Calculated properties

Task: estimate the r²SCAN result for CeVO₄Cl [C2/m] (absolute temperature 600 K).
Answer: frequency below which heat is carried in 100 nm grains (50%) 59 cm-1 and frequency below which heat is carried in 100 nm grains (90%) 693 cm-1

Task: estimate the r²SCAN result for Pd₄CuSb₂ [P4/mmm].
Answer: reflectance (450 nm) 29 %, reflectance (550 nm) 42 %, reflectance (633 nm) 57 % and reflectance (650 nm) 59 %

Task: estimate the r²SCAN result for Co₅Al [Cmmm].
Answer: magnetic moment 1.47 μB/atom

Q: What does r2SCAN+rVV10 give for hexagonal HfB₂ (0001) on top of rhombohedral Bi₂Se₃ (0001) (remark: this method failed a lab check: work of separation)?
A: The work of separation is 3.02 J/m².

Q: What does r²SCAN give for LiInSe2 [R-3m]?
A: The formation energy is -0.99 eV/atom.

Task: estimate the r2SCAN+rVV10 result for Sc₃InS₆ [R3].
Answer: shear modulus 35 GPa and Young's modulus 92 GPa

Q: What does r2SCAN+U give for Ni₂Mn₃O₈ [C2/m]?
A: The magnetic moment is 0.38 μB/atom.

Q: What does r2SCAN+rVV10 give for BaAuScTe₂Se [Cmcm]?
A: The calculated least direct gap with spin-orbit coupling is 0.67 eV.

Task: estimate the r²SCAN result for fluorine on the oxygen site (F_O) in N₄₀O₂₀Si₄₀ glass (site-averaged) (remark: the same calculation in HSE06 failed its lab check in oxides; a learned potential made the glass).
Answer: transition level above valence band (+1/0) 2.24 eV, transition level above valence band (0/-1) 2.08 eV and transition level above valence band (+1/-1) 2.16 eV

Task: estimate the r²SCAN result for CsKS [P4₂/mmc] (constrained to the CsRbS lattice).
Answer: lowest optical phonon at the zone centre (negative if imaginary) 40.41 cm⁻¹

Task: estimate the r²SCAN result for Cu₃SbS₄ [P-43m].
Answer: states at the Fermi level per eV per atom of its element (Cu 3d) 0.22, states at the Fermi level per eV per atom of its element (Sb 5s) 0.084, states at the Fermi level per eV per atom of its element (Sb 5p) 0.026 and states at the Fermi level per eV per atom of its element (S 3p) 0.21

Q: What does MACE-MPA-0 (machine-learned potential) give for Sn₂Ge₂SSe₃ [R3m] (remark: without LO-TO splitting)?
A: The highest zone-center phonon is 221 cm-1.

Q: What does r²SCAN give for CaZn₂Al [Cmcm]?
A: The shear modulus is 40.0 GPa, the Young's modulus is 98.3 GPa, the Poisson ratio is 0.23, the density is 4.25 g/cm³, the hydrostatic bulk modulus is 60.2 GPa and the universal anisotropy index is 0.19.

Task: estimate the GGA-PBEsol result for BeCd₃Se₂Te₂ [Pmm2] (constrained to the BeZn₃Se₂Te₂ lattice).
Answer: mean distance to the nearest neighbour 2.440 Å and mean distance from the Cd site to its 4 nearest neighbours 2.567 Å

Q: What does r2SCAN+rVV10 give for SrYScTe₄ [P2/m]?
A: The highest phonon frequency is 242 cm-1, the highest longitudinal phonon frequency at gamma is 242 cm-1, the mean phonon frequency is 115 cm-1, the Debye temperature of the mean phonon frequency is 221 K, the widest phonon gap is 0 cm-1 and the zero point energy is 21.4 meV/atom.

Q: What does r2SCAN shifted to the HSE06 gap give for AcSc(PO4)2 [P-3m1]?
A: The onset of direct absorption at 1 per μm is 6.43 eV, the calculated onset above band gap is 0.39 eV, the onset of direct absorption at 10 per μm is 6.80 eV, the direct absorption at 589 nm is 0.00 per μm and the efficiency of an ideal solar cell 0.5 μm thick by direct absorption is 0.0 %.